monoclinic La$_{2}$CoRh$_{3}$Pt$_{6}$ in C2/m
functional: hybrid DFT (HSE06)
remark: not the ground state; doubtful
conventional cell volume: 431.5 Å³
number of formula units Z: 2
volume per atom: 17.98 Å³

triclinic BaMn$_{2}$(P$_{2}$O$_{7}$)$_{2}$ in P-1
functional: r2SCAN+U
unit cell volume: 282.4 Å³
number of formula units Z: 1

hexagonal potassium ytterbium diselenide in P6$_{3}$/mmc
functional: SevenNet-0 (machine-learned potential)
remark: doubtful: it relaxed to a cell whose proportions differ from the given one's by over 8%
unit cell volume (Z = 2): 248.2 Å³

In3Ga3Sb2As4 in P3m1
functional: vdW-DF2
unit cell volume: 381.5 Å³
number of atoms in the cell: 12

hexagonal Mo$_{2}$InC in P6$_{3}$/mmc
functional: DFT-PBEsol
unit cell volume (8 atoms): 114.5 Å³

triclinic Zn$_{2}$Cd$_{2}$SeS$_{3}$ in P1
functional: DFT-PBEsol
volume of the unit cell: 174.4 Å³
number of atoms in the cell: 8

monoclinic HfSnSi$_{2}$O$_{8}$ in Cm
functional: MACE-MPA-0 (machine-learned potential)
unit-cell volume (Z = 2): 274.3 Å³

trigonal Mg$_{4}$SiGeO$_{8}$ in P3m1
functional: rigid-ion Morse (force field)
cell volume (14 atoms): 155.3 Å³

monoclinic Na$_{2}$LuBiTe$_{4}$ in P2/c
functional: r2SCAN+rVV10
unit cell volume: 499.7 Å³
number of atoms in the cell: 16
volume per atom: 31.23 Å³

tetragonal Hf$_{2}$N$_{2}$O in I4/mmm
functional: DFT-PBEsol
remark: doubtful: it relaxed to a cell whose proportions differ from the given one's by over 8%
unit cell volume: 171.2 Å³
number of formula units Z: 2

La2AsSe in P4/mmm
functional: DFT (LDA)
volume of the unit cell (4 atoms): 109.1 Å³

hexagonal IrCuAl$_{6}$ in P-6m2
functional: DFT (r2SCAN)
unit cell volume: 121.7 Å³
number of atoms in the cell: 8

tetragonal WMn$_{2}$Al in P4/mmm
functional: rSCAN
remark: doubtful
cell volume V (4 atoms): 57.02 Å³

orthorhombic HfTi$_{2}$Nb$_{2}$C$_{2}$N$_{3}$ in Imm2
functional: DFT-PBEsol
cell volume V (20 atoms): 209.7 Å³
volume per atom: 10.48 Å³

tetragonal Cr$_{12}$Ga$_{2}$Sn in I4/m
functional: MACE-MPA-0 (machine-learned potential)
volume of the conventional unit cell: 380.6 Å³
number of formula units Z: 2

tetragonal HfZrTa$_{2}$Ge$_{2}$ in I4mm
functional: r2SCAN+SOC
unit cell volume: 220.9 Å³
number of formula units Z: 2

rhombohedral HfSnN$_{2}$ in R3m
functional: r2SCAN+rVV10
unit-cell volume (hexagonal axes): 184.4 Å³
number of atoms in the cell: 12
volume per atom: 15.37 Å³

monoclinic LaOBr$_{3}$ in P2$_{1}$
functional: r2SCAN+rVV10
unit cell volume (10 atoms): 256.6 Å³

β-gallium(II) sulfide
functional: r2SCAN+rVV10
unit cell volume (8 atoms): 172.7 Å³

orthorhombic Zr$_{3}$CuO in Cmcm
functional: r2SCAN+rVV10
cell volume: 325.8 Å³
number of atoms in the cell: 20

tetragonal ScRhAu$_{2}$ in I4/mmm
functional: MS2
unit cell volume (8 atoms): 131.0 Å³

C26H34I2N6Ni in P-1
functional: r2SCAN+rVV10
unit cell volume: 683.8 Å³
number of formula units Z: 1

CoB2O4 in C2/c
functional: DFT-PBEsol
remark: not the ground state
volume of the conventional unit cell: 214.0 Å³
number of atoms in the cell: 28
volume per atom: 7.642 Å³

IrMn in Cmmm
functional: DFT-PBEsol
remark: not the ground state
cell volume: 54.22 Å³
number of atoms in the cell: 4